We ran r²SCAN on olivine-type NaTmGeO4 and found that its B/G ratio is 1.92, its longitudinal elastic wave velocity (v_l) is 5.48 km/s, its v_t is 3.04 km/s, its v_m is 3.38 km/s, its θ_D is 424 K and its κ_min is 1.1 W/(m K).
We ran r2SCAN+rVV10 on CsTlGa2Cl8 (R-3) and found that its m_h (∥ ab) is 3.0 m0 and its c-axis hole effective mass is 35 m0.
We ran r²SCAN on La3RhIn3Ge2 (P-62m) and found that its modulus of rigidity (G) is 47.0 GPa, its Young's modulus E is 116 GPa, its Poisson's ratio (μ) is 0.24, its mass density is 7.56 g/cm3, its modulus of hydrostatic compression is 73.9 GPa and its universal elastic anisotropy index is 0.27.
When BaMgZn (C2/m) is calculated with r²SCAN, the imaginary part of the interband dielectric function at 3 eV is 7.3 and the imaginary part of the interband dielectric function at 5 eV is 2.6.